## CeMn₂Si₂ [#139]
r2SCAN results
V/N: 17.8 Å³ per atom

## Ba₂IrPtSn₄ [#38]
r2SCAN results
lightness (L*): 70
color coordinate a*: 2
b* coordinate in CIELAB colour space: 1
C*: 2